Calculated properties

Calculations on ZnMn2O4 [I41/amd] (start: r²SCAN) with spin-polarised G0W0 from r2SCAN (with PBEsol+U's spin-orbit coupling added) yield an E<sub>g</sub> (r²SCAN+G₀W₀+SOC) of 2.43 eV, a CBM exchange splitting Δ<sub>ex</sub> (G₀W₀/r²SCAN + SOC) of 0.00 eV and a spin-orbit-corrected offset of the lowest empty d level above E<sub>C</sub> in single-shot GW starting from r2SCAN of 0.00 eV.